Computed values

KLuFeO3 [Cmcm]; r2SCAN+U; energy separation to the next valence band of the same spin: 0.00 eV
TaO2Cl [Cmcm]; HSE06; theoretical minimum direct band gap: 3.60 eV; theoretical Eg (with SOC): 3.56 eV; theoretical spin-orbit-corrected direct band-gap energy: 3.56 eV
BaMgF4(010) covered by CsCl(110); r2SCAN+rVV10 with HSE06 band edges; valence-band edge of CsCl above that of BaMgF4: 2.69 eV; conduction-band edge of CsCl above that of BaMgF4: -0.184 eV
Li2Ta2Ir2GaAl [P-4m2]; r2SCAN; formation energy relative to the convex hull: 0.0 meV per atom; cohesion energy: 5.67 eV per atom; calculated density: 12.4 g/cc; heat of formation with spin-orbit effects included: -0.710 eV per atom
K2LiInP2 [Ibam]; r2SCAN+rVV10; conduction-band effective mass: 0.47 m_e
anti-NiAs-type NbN; BEEF-vdW; basal-plane resistivity scaling figure of merit (ρ0λ): 26.88 10⁻¹⁶ Ω m²; ρλ along the c-axis: 18.75 10⁻¹⁶ Ω m²
Ag6TeS2 [C2/m]; r2SCAN+rVV10; number of 3p electrons per sulfur atom in filled states: 4.9; S 3p-band center vs. EF (occupied states): -3.77 eV
MnPd6Ge [P4/mmm]; r2SCAN; modulus of rigidity: 43.9 GPa; elastic modulus (E): 121 GPa; Poisson's ratio: 0.38; calculated density: 10.7 g/cc; bulk modulus B: 168 GPa; universal anisotropy factor AU: 2.0